Simulation summary

At the r2SCAN+rVV10 level, Sn (100) deposited on Cu3Al (100) shows a work of separation of 1.79 J/m², a minimum distance across the interface d_min of 2.62 Å and a ΔΦ (Sn relative to Cu3Al) of -0.75 eV.
At the vdW-DF3-opt2 level, Zr2TiNb6 (Fmmm, #69) (at 9 GPa) shows a theoretical Eg of 0.00 eV.
According to r2SCAN meta-GGA, Mg3Ta2O8 (C2/c, #15) has an elastic constant C46 of 5.0 GPa.
At the r2SCAN with spin–orbit coupling level, holes in BiAsTe3 (P21/m) (remark: The undoped crystal's own electrons and holes change the coefficient by 10 μV/K or more up to 10¹⁸ per cm³ at 300 K, up to 10²⁰ at 600 K and up to 10²⁰ at 900 K, and the second set's often at heavier doping and lower temperature too. Those values, of which some even have their sign reversed, hang on the gap, and on giving electrons and holes the same relaxation time. r2SCAN usually makes a gap too narrow. HSE06 gives these bands a gap of 0.40 eV) shows a S at carrier concentration 1e+18 cm⁻³ and T = 600 K of -56 μV K⁻¹, a S at carrier concentration 1e+19 cm⁻³ and T = 600 K of 99 μV K⁻¹, a S at carrier concentration 1e+20 cm⁻³ and T = 600 K of 264 μV K⁻¹ and a S at carrier concentration 1e+21 cm⁻³ and T = 600 K of 102 μV K⁻¹.
According to r2SCAN+rVV10, NdHg (100) deposited on YOF (0001) has a minimum distance across the interface d_min of 2.42 Å and an interfacial dipole of 1.07 eV.
According to DFT-LDA, YNi4Ge (Cmmm, #65) has a mean atomic volume of 13.1 Å³/atom.
At the r2SCAN+rVV10 level, Ba3CeTh2P6 (C2/m, #12) shows an E_hull of 13 meV atom⁻¹, an energy of cohesion of 5.29 eV atom⁻¹, a calculated density of 5.66 g/cc and a formation energy per atom including spin-orbit coupling of -1.542 eV atom⁻¹.
According to rMS-RPBEl, FePt6Hg (P4/mmm, #123) has a DOS near EF (about ±0.2 eV) of 0.772 states/eV per atom, an electron spin polarization in an energy window around EF of 4.55 % and a largest atomic spin magnetic moment of 3.421 Bohr magnetons.
According to r2SCAN with HSE06 band edges, the H_i defect in LaGeBO5 stillwellite (P3_1, #144) (in the growth that favours it most) (remark: further charges may be stable) has an energy of formation for net charge +1 with the electron chemical potential at the VBM of -1.75 eV and an energy of formation for net charge -1 with the electron chemical potential at the VBM of 5.24 eV.
According to r2SCAN meta-GGA, Ba4SrMg3Si4 (Pm, #6) has a heat of formation of -0.41 eV atom⁻¹.
At the r2SCAN meta-GGA level, MgSnN2 (Pna2_1, #33) shows a Raman shift Δν̃ of the most intense peak of 555 cm-1, an integrated intensity of the strongest Raman line as a percentage of the total of 55, a Raman efficiency dS/dΩ of the most intense line of 660 ×10⁻⁹ per cm per sr, a Raman efficiency summed over all modes of 1200 ×10⁻⁹ per cm per sr and an average electronic permittivity εel of 5.51.
According to HSE06 hybrid DFT, TiFe2Pb (Fm-3m) has a heat of formation of 0.56 eV atom⁻¹.
According to r2SCAN meta-GGA, Ca5Au2 (C2/c, #15) has a luminous transmittance of a 10 nm thick film of 46 %, a hyperbolic bandwidth of 0.00 eV and an average interband dielectric loss factor ε″ over the 800–2500 nm band of 30.
At the HSE06 hybrid DFT level, RbTlHgS2 (P2/c, #13) shows a heat of formation of -0.61 eV atom⁻¹.
At the r2SCAN meta-GGA level, glassy Fe49Co31B20 (remark: a learned potential made the glass) shows a specific heat capacity in the harmonic approximation at 100 K of 0.231 J/g·K, a specific heat capacity in the harmonic approximation at 150 K of 0.329 J/g·K, a specific heat capacity in the harmonic approximation at 200 K of 0.388 J/g·K, a specific heat capacity in the harmonic approximation at 250 K of 0.425 J/g·K, a specific heat capacity in the harmonic approximation at room temperature of 0.450 J/g·K and a specific heat capacity in the harmonic approximation at 400 K of 0.478 J/g·K.
According to r2SCAN meta-GGA, Sr2GeO4 (P2_1/c, #14) has an E_hull of 0.0 meV atom⁻¹, an energy of cohesion of 5.44 eV atom⁻¹ and a calculated density of 4.96 g/cc.
At the r2SCAN meta-GGA level, GeAs2O5 (Pbcn, #60) shows a heat of formation of -1.33 eV atom⁻¹.
According to DFT-LDA, NaCoAs (P4/nmm, #129) has a calculated density of 5.35 g/cc, a formation energy ΔEcp relative to the most competing phases of 22 meV atom⁻¹ and a N(EF) of 0.72 per eV per atom.
According to r2SCAN+rVV10, Cd2SbAs (P2_1/c, #14) has a calculated density of 6.71 g/cc, a formation energy ΔEcp relative to the most competing phases of 12 meV atom⁻¹ and an energy of cohesion of 2.23 eV atom⁻¹.
According to r2SCAN meta-GGA, BaPdH4 (Cmcm, #63) has a L* value of 66, a redness (a*) of -1, a b* (CIELAB color) of 23 and a C* (CIELAB color) of 23.
At the HSE06 hybrid DFT level, the C_As defect in In3AlAs4 (P-43m, #215) shows an ε(0/1-) − Ev of 0.04 eV and an Ec − ε(0/1-) of 0.99 eV.
At the r2SCAN meta-GGA level, Pt5CdSb (P4/mmm, #123) shows an intensity reflection coefficient at 450 nm of 63 %, an intensity reflection coefficient at 550 nm of 68 %, an intensity reflection coefficient at 633 nm of 68 % and an intensity reflection coefficient at 650 nm of 68 %.
According to r2SCAN meta-GGA, the (001) surface of CuWO4 (P-1) (ending in half a plane of O over WO2, from the bulk band edges) has a surface IP of 7.89 eV.
According to r2SCAN meta-GGA, the XPS In 3d signal of luzonite-type In3GaAs4 (P-43m, #215) (reference: indium, in space group 139) has a binding energy below the valence band edge of 443.90 eV, a core-level shift (CLS) of 0.00 eV, an initial-state component of the XPS chemical shift of -0.49 eV and a relaxation contribution to the binding energy shift of 0.50 eV.